{"compound": "Co2 Ni1 Pt1", "space_group": "I4/mmm", "system": "-3% isotropic strain within the (100) plane", "method": "PBEsol+DMFT", "electronic specific-heat coefficient γ [mJ/(mol K²)]": 75.64}
{"compound": "Au2 Ca1 La3", "space_group": "Pmc2_1", "method": "r2SCAN", "E_above_hull [meV atom⁻¹]": 12, "cohesive energy Ec [eV/atom]": 4.08, "density of states at the Fermi level [per eV per atom]": 1.07, "unenhanced Sommerfeld coefficient γ [mJ/(mol K²)]": 15.18, "D_calc [g/cm^3]": 7.77, "formation energy E_f calculated with spin–orbit coupling (SOC) [eV/atom]": -0.651}
{"compound": "Heusler TaNi2Al", "method": "PBEsol", "lowest optical phonon frequency at Γ (imaginary shown as negative) [cm-1]": 127.5, "average linear CTE at 300 K [×10⁻⁶ K⁻¹]": 9.932, "Grüneisen γ(300 K)": 2.064, "heat capacity at constant pressure (300 K) [J/(mol K)]": 96.32, "absolute entropy at 298.15 K [J/(mol K)]": 135.96}
{"compound": "In2 La5 Se2", "space_group": "Cmce", "method": "r²SCAN+rVV10", "E_above_hull [meV atom⁻¹]": 85, "cohesive energy Ec [eV/atom]": 4.78, "density of states at the Fermi level [per eV per atom]": 0.84, "unenhanced Sommerfeld coefficient γ [mJ/(mol K²)]": 17.82, "D_calc [g/cm^3]": 6.65}
{"compound": "Co3 Ga2 Mn3", "space_group": "R3m", "method": "r²SCAN, quasi-harmonic to first order, at constant pressure, with the electrons' part, if any", "heat capacity at constant pressure at 300 K (r2SCAN) [J/(mol K)]": 188.0}
{"compound": "Co2 Pt1 Sn4", "space_group": "R-3m", "method": "r2SCAN", "E_above_hull [meV atom⁻¹]": 88, "cohesive energy Ec [eV/atom]": 4.13, "density of states at the Fermi level [per eV per atom]": 0.52, "unenhanced Sommerfeld coefficient γ [mJ/(mol K²)]": 8.54, "D_calc [g/cm^3]": 9.91, "formation energy E_f calculated with spin–orbit coupling (SOC) [eV/atom]": -0.091}
{"compound": "B4 Fe1 Gd1", "space_group": "Pbam", "method": "r²SCAN, harmonic", "r2SCAN vibrational entropy at 298 K [J/(mol K)]": 84.6, "r2SCAN wavenumber of the highest optical mode at Γ excluding the non-analytical term [cm-1]": 917, "largest-magnitude imaginary frequency in the r2SCAN phonon spectrum (shown as negative, 0 if none) [cm-1]": 0, "lowest zone-centre optical mode frequency calculated with r2SCAN (negative if imaginary) [cm-1]": 112, "average phonon frequency (r2SCAN) [cm-1]": 468, "r2SCAN zero-point vibrational energy [meV atom⁻¹]": 87.0}
{"compound": "Cu1 K2 Se4 Ta1", "space_group": "Fddd", "method": "r²SCAN+rVV10", "heat capacity at constant volume (50 K) [J/(mol K)]": 92.0, "heat capacity at constant volume (100 K) [J/(mol K)]": 148.0, "heat capacity at constant volume (200 K) [J/(mol K)]": 182.4, "heat capacity at constant volume (298 K) [J/(mol K)]": 191.2, "heat capacity at constant volume (600 K) [J/(mol K)]": 197.6, "heat capacity at constant volume (1000 K) [J/(mol K)]": 198.4}
{"compound": "amorphous Si33Te49Se18 (at.%)", "method": "r²SCAN+rVV10", "remark": "a learned potential made the glass", "vibrational entropy at 300 K [k_B per atom]": 4.75, "phonon zero-point energy [meV atom⁻¹]": 33.2}
{"compound": "Y(CH3ON)2(HCO2)3", "space_group": "C2", "method": "r2SCAN", "50 K vibrational entropy [J/(mol K)]": 35, "100 K vibrational entropy [J/(mol K)]": 118, "200 K vibrational entropy [J/(mol K)]": 262, "298 K vibrational entropy [J/(mol K)]": 372, "600 K vibrational entropy [J/(mol K)]": 622, "1000 K vibrational entropy [J/(mol K)]": 857}
{"compound": "ordered Hf0.5Zr0.5B2", "space_group": "Pmmm", "method": "PBEsol", "lowest optical phonon frequency at Γ (imaginary shown as negative) [cm-1]": 200.3, "average linear CTE at 300 K [×10⁻⁶ K⁻¹]": 4.654, "Grüneisen γ(300 K)": 1.343, "heat capacity at constant pressure (300 K) [J/(mol K)]": 48.21, "absolute entropy at 298.15 K [J/(mol K)]": 38.31}
{"compound": "Ru3Co3Ni2Al4", "space_group": "P2/m", "method": "PBEsol+DMFT", "electronic specific-heat coefficient γ [mJ/(mol K²)]": 44.81}
{"compound": "BaCaLa2", "space_group": "P4mm", "method": "r2SCAN", "E_above_hull [meV atom⁻¹]": 59, "cohesive energy Ec [eV/atom]": 2.94, "density of states at the Fermi level [per eV per atom]": 1.15, "unenhanced Sommerfeld coefficient γ [mJ/(mol K²)]": 10.84, "D_calc [g/cm^3]": 4.21}
{"compound": "Cr1 Mn1 P2", "space_group": "P6_3/mmc", "system": "at the lattice parameters of MnWP2", "method": "PBEsol+DMFT", "electronic specific-heat coefficient γ [mJ/(mol K²)]": 24.436}
{"compound": "Cu2 La4 N1", "space_group": "C2/m", "method": "r2SCAN", "E_above_hull [meV atom⁻¹]": 34, "cohesive energy Ec [eV/atom]": 4.56, "density of states at the Fermi level [per eV per atom]": 0.65, "unenhanced Sommerfeld coefficient γ [mJ/(mol K²)]": 10.78, "D_calc [g/cm^3]": 6.62}
{"compound": "N1 V1 Zr1", "space_group": "P3m1", "method": "PBEsol+DMFT", "electronic specific-heat coefficient γ [mJ/(mol K²)]": 4.182}